Co₄PtNi₃ (C2/m); EAM (force field); cell volume V (16 atoms): 181.7 Å³
Mg₁₆OTe₈S₇ (I4̄); HSEsol; unit-cell volume: 1665 Å³; number of formula units Z: 2
Si5C3Sn2 (Imm2); SevenNet-l3i5 (machine-learned potential); volume of the unit cell (Z = 2): 317.8 Å³
Cu3Au-type TiZn₃; PBEsol; unit cell volume (4 atoms): 57.49 Å³; volume per atom: 14.37 Å³
FePb₄ (P4/mcc); HSE06 (remark: doubtful); conventional cell volume: 274.4 Å³; number of atoms in the cell: 10
Al₂Re (P3̄m1); RPBE; cell volume V: 44.27 Å³; number of atoms in the cell: 3
ordered Ca₄Sn₀.₅Ge₀.₅P (I4/mmm); AM05; conventional cell volume: 699.2 Å³; number of atoms in the cell: 24; volume per atom: 29.13 Å³
TbRhSb (P6₃mc); r2SCAN; unit-cell volume: 129.7 Å³; number of formula units Z: 2; volume per atom: 21.62 Å³
pyrite-type OsS₂ (Pa3̄); r2SCANh; volume of the unit cell (Z = 4): 177.5 Å³
TiMoN₂ (P6̄m2); LDA; volume of the unit cell: 37.29 Å³; number of formula units Z: 1; volume per atom: 9.323 Å³
Pb3GeSe4 (I4/mmm); LAK; volume of the conventional unit cell (Z = 2): 475.5 Å³; volume per atom: 29.72 Å³
CoPt₇Si₈ (Pm); PBE; conventional cell volume: 238.1 Å³; number of formula units Z: 1